Simulation summary

Crystal; Space group; Case; Functional; Cleavage energy [J/m^2]
1T-HfS2; P-3m1; sheet, 2 layers; MACE-MPA-0+D3(BJ) (machine-learned potential); 0.4
MgZnBr₄; P2/m; free-standing 2D crystal, 1 layer; PET-MAD-S 1.6+D3(BJ) (machine-learned potential); 0.2
Bi₃SbTe₆; Pm; free-standing 2D crystal, 2 layers; PBE+D3(BJ); 0.4
SnCuO2; P4mm; sheet, 1 layer; r2SCAN+D3(BJ); 0.3